DFT results

| Compound | Symmetry | System | Theory | Remark | Result |
|---|---|---|---|---|---|
| NbFeRhIr | No. 119 | - | r²SCAN | metallic, and in good metals electrons carry most of the heat | B/G 2.33; longitudinal acoustic velocity 5.50 km s⁻¹; transverse sound velocity 2.87 km s⁻¹; Debye-averaged speed of sound 3.22 km s⁻¹; T<sub>D</sub> 393 K; lower limit of lattice thermal conductivity 1.1 W/m·K |
| carbon dioxide-I | - | - | HSE06 | - | calculated minimum direct band gap 8.73 eV |
| Ru<sub>2</sub>NbSn | No. 139 | - | r²SCAN | - | avg. Bader vol. (Ru) 17.6 Å³; avg. Bader vol. (Nb) 13.1 Å³; avg. Bader vol. (Sn) 15.9 Å³ |
| CsRbMgFeH6 | P3m1 | - | LDA | - | average electron effective mass 2.33 m_e |
| NaRbS | No. 131 | - | HSE06 | - | calculated lowest direct bandgap 2.800 eV |
| La<sub>3</sub>Ni<sub>3</sub>Sb<sub>4</sub> | No. 220 | - | r²SCAN | - | electron occupation of the 5d subshell per lanthanum atom 2.3; occupied La 5d band center relative to the Fermi level -2.36 eV; electron occupation of the 4f subshell per lanthanum atom 0.2; occupied La 4f band center relative to the Fermi level -1.42 eV; electron occupation of the 3d subshell per nickel atom 8.9; occupied Ni 3d band center relative to the Fermi level -1.40 eV |
| WRuCoPt | Pmmm | on the lattice of WRuCoNi | GGA-PBEsol | - | softest optical mode frequency at q = 0 (negative if unstable) 110.4 cm-1 |
| Bi<sub>3</sub>AsS<sub>6</sub> | No. 11 | electron transport | HSE06 with spin–orbit coupling | - | maximum power factor per unit relaxation time (PF/τ) at room temperature 5.7 ×10¹⁰ W/(m K² s); maximum power factor per unit relaxation time (PF/τ) at 600 K 11 ×10¹⁰ W/(m K² s); maximum power factor per unit relaxation time (PF/τ) at 900 K 14 ×10¹⁰ W/(m K² s) |
| Cd<sub>2</sub>Pb<sub>2</sub>P<sub>3</sub>Sb | No. 5 | on the lattice of Cd2Sn2P3Sb | TASK | doubtful: so small a gap may close between the k-points | calculated band-gap energy 0.02 eV |
| Heusler Ni<sub>2</sub>HfSn | - | - | r²SCAN | - | α<sub>V</sub>/3 at 100 K 10.5 ppm/K; α<sub>V</sub>/3 at 200 K 12.9 ppm/K; α<sub>V</sub>/3 at room temperature 13.4 ppm/K; α<sub>V</sub>/3 at 400 K 13.6 ppm/K; α<sub>V</sub>/3 at 500 K 13.8 ppm/K; α<sub>V</sub>/3 at 700 K 13.9 ppm/K |
| C<sub>14</sub>H<sub>28</sub>Al<sub>4</sub>B<sub>2</sub>Br<sub>14</sub>N<sub>4</sub> | No. 2 | - | r2SCAN+rVV10 shifted to the HSE06 gap | - | n(589 nm) at 44° from the b axis 1.69; RI at 589 nm (vibration direction 46° from a) 1.77; refractive index (589 nm, 40° from c) 1.88 |
| a-WO<sub>3</sub> | - | point defect Re<sub>W</sub> | HSE06 | this method failed its lab check; a learned potential made the glass | σ[ε(+1/0)] over sites, level referenced to the VBM 0.50 eV; σ[ε(0/-1)] over sites, level referenced to the VBM 0.35 eV |
| Zr<sub>10</sub>Ga<sub>3</sub>Bi<sub>3</sub> | No. 189 | point defect Bi<sub>Zr</sub><sup>0</sup> (next to 3 Bi, 2 Ga and 10 Zr), 32-atom cell, from the pure elements | LDA | doubtful: it includes the strain energy of another functional's geometry | formation enthalpy 1.63 eV |
| Ba2ScO3Br | P4/nmm | - | r²SCAN | - | electron occupation of the 5p subshell per barium atom 6.0; barium 5p band centre (filled states only, valence band top at zero) -10.77 eV; electron occupation of the 3d subshell per scandium atom 1.3; scandium 3d band centre (filled states only, valence band top at zero) -1.76 eV; electron occupation of the 2p subshell per oxygen atom 5.2; oxygen 2p band centre (filled states only, valence band top at zero) -1.29 eV |
| Y<sub>6</sub>Fe<sub>2</sub>Ga | No. 71 | - | r²SCAN | - | calculated band-gap energy 0.00 eV |
| CaNi4Ga3 | R-3m | - | r²SCAN | - | calculated density 6.828 g/cm3; mean nearest-neighbour (NN) spacing 2.434 Å; cell length a 4.027 Å; lattice parameter c 25.14 Å; avg. NN distance at the Ca site (14 neighbors) 3.168 Å |